Al<sub>2</sub>CoFeNi<sub>2</sub> (space group P-3m1) / r²SCAN / calculated energy gap 0.00 eV
Bi<sub>2</sub>GaLa (space group P2<sub>1</sub>/m) / HSE / calculated E<sub>gap</sub> with SO coupling 0.00 eV
AuMoNbTa (space group F-43m) / WC / cell volume per atom 17.0 Å³/atom
S<sub>0.7</sub>Te<sub>0.2</sub>As<sub>0.05</sub>Se<sub>0.05</sub> glass / r²SCAN with HSE06's shift (remark: a learned potential made the glass) / real part of the refractive index at 1550 nm 2.730
(011)-oriented La<sub>2</sub>Ru surface (space group Pnma) / r²SCAN / workfunction 2.46 eV
BaPd<sub>4</sub>Pt (space group Cmmm) / r²SCAN / bare plasma frequency ω<sub>pl</sub> 4.36 eV / rms Fermi velocity ⟨v_F²⟩^(1/2) 4.12 ×10⁵ m/s / resistivity–mean free path product (ρλ) 11.5 ×10⁻¹⁶ Ω m² / smallest principal plasma frequency 3.59 eV / Drude plasma energy (maximum over directions) 4.99 eV / resistivity–mean free path product along the best axis 8.35 ×10⁻¹⁶ Ω m²
Al<sub>5</sub>Mo (space group P6<sub>3</sub>22) / GGA-PBEsol / density of states N(E) averaged over approximately E<sub>F</sub> ± 0.4 eV 0.203 states/eV per atom
Cd3PI3 (space group Cmc21) / r²SCAN / modulus of elasticity in shear 9 GPa / elastic modulus 24 GPa
Mg<sub>3</sub>Mn<sub>3</sub>Se<sub>4</sub>Te<sub>2</sub> (space group P3m1), fixed Mg<sub>3</sub>Zn<sub>3</sub>Se<sub>4</sub>Te<sub>2</sub> cell / GGA-PBEsol / frequency of the lowest Γ-point optical mode (negative values denote imaginary frequencies) 18.40 1/cm
AgAl<sub>3</sub>Zn<sub>6</sub> (space group P-3m1) / r²SCAN / modulus of elasticity in shear 30.0 GPa / elastic modulus 81.3 GPa / Poisson's ratio (μ) 0.35 / density ρ 6.36 g/cc / B 91.1 GPa / universal anisotropy index A^U 2.1
Ir<sub>2</sub>VZn (space group P4/mmm) / r²SCAN+D3(BJ) / formation energy per atom -0.46 eV atom⁻¹
CoFe<sub>2</sub>Pt<sub>3</sub> (space group Cmmm) / r²SCAN / volume magnetization μ<sub>0M</sub> 1.35 T / spin polarization ratio at the Fermi level -59 %
Al<sub>5</sub>CuIrSr (space group Imm2) / r²SCAN / compression modulus 84 GPa
γ-CMo (space group P-6m2) / r²SCAN / stiffness matrix element C<sub>11</sub> 647 GPa / stiffness matrix element C<sub>12</sub> 220 GPa / stiffness matrix element C<sub>13</sub> 167 GPa / stiffness matrix element C<sub>33</sub> 897 GPa / stiffness matrix element C<sub>44</sub> 264 GPa
Ge<sub>4</sub>Ni<sub>2</sub>TiZr (space group P4mm), As-on-Ge substitution (site 1 of 3), 1-in-16 replacement / BEEF-vdW (remark: doubtful: it includes the strain energy of another functional's geometry) / substitution energy E<sub>sub</sub> -0.26 eV
Cu<sub>2</sub>NiZn<sub>5</sub> (space group I4/mmm) / r²SCAN / product of resistivity and electron mean free path along the least favourable axis 8.53 ×10⁻¹⁶ Ω m²
Ni2SiO4 (space group Fd-3m) / GGA-PBEsol / calculated energy gap 1.07 eV
AgAlMg<sub>2</sub>Te<sub>4</sub> (space group I-42m) / r²SCAN / modulus of elasticity in shear 15 GPa / elastic modulus 40 GPa
Ba<sub>2</sub>In<sub>3</sub>Mg<sub>6</sub> (space group P-62m) / r²SCAN / Mg–In nearest-neighbor distance 2.90 Å / Ba–In nearest-neighbor distance 3.71 Å
AlCuMn (space group P4/nmm) / PBEsol+DMFT / largest screened d-shell local moment in the paramagnetic phase 0.532 μB / largest instantaneous d-shell magnetic moment 2.062 μB / quasiparticle mass renormalization 1.519
CdNa<sub>4</sub>Se<sub>6</sub>Si<sub>2</sub> (space group C2) / r²SCAN / hole effective mass at 16° from [10−1] 1.8 mₑ / hole effective mass along the b axis 2.0 mₑ / hole effective mass at 10° from [101] 3.1 mₑ
Ni<sub>2</sub>SbZr<sub>5</sub> (space group I4/mcm) / r²SCAN / zirconium 4d density of states at the Fermi energy per eV per zirconium atom 1.04 / nickel 3d density of states at the Fermi energy per eV per nickel atom 0.40 / antimony 5s density of states at the Fermi energy per eV per antimony atom 0.022 / antimony 5p density of states at the Fermi energy per eV per antimony atom 0.12
Hf<sub>2</sub>Pt<sub>4</sub>Sb<sub>4</sub>Zr (space group I-42m), conduction electrons / HSE06 + spin-orbit coupling / thermoelectric power at 300 K and a carrier density of 1e+18 cm⁻³ -446 μV K⁻¹ / thermoelectric power at 300 K and a carrier density of 1e+19 cm⁻³ -257 μV K⁻¹ / thermoelectric power at 300 K and a carrier density of 1e+20 cm⁻³ -136 μV K⁻¹ / thermoelectric power at 300 K and a carrier density of 1e+21 cm⁻³ -71 μV K⁻¹
P<sub>2</sub>PdTa (space group Pnma) / r²SCAN / electric field gradient (EFG) V<sub>zz</sub> at tantalum nuclei 5.39 ×10²¹ V/m² / asymmetry parameter of the electric field gradient at Ta 0.59 / abs(C<sub>Q</sub>) for Ta 413 MHz / highest nuclear quadrupole resonance frequency of tantalum 85.3 MHz